Simulation summary

We ran DD-RSH-CAM on Sb on Al's site in Al2SbAs in P-4m2 and found that its lattice relaxation energy for electron capture by the +2 charge state is 0.23 eV, its ⟨ħω⟩ (e⁻ capture, initial q = +2) is 26 meV and its emission bandwidth at room temperature for electron capture by a center of charge +2 is 0.27 eV.
We ran r2SCAN with HSE06 band edges on I on Ge's site in diamond-cubic Ge in Fd-3m (remark: further charges may be stable) and found that its lattice relaxation energy for electron capture by the +1 charge state is 0.06 eV and its emission bandwidth at room temperature for electron capture by a center of charge +1 is 0.13 eV.
When S vacancy in ScPSe3S in P-1 is calculated with r2SCAN+rVV10 with HSE06 band edges (remark: further charges may be stable), the lattice relaxation energy for electron capture by the +2 charge state is 0.50 eV, the ⟨ħω⟩ (e⁻ capture, initial q = +2) is 18 meV and the Huang–Rhys factor S (lower bound, electron capture, q = +2) is 27.5.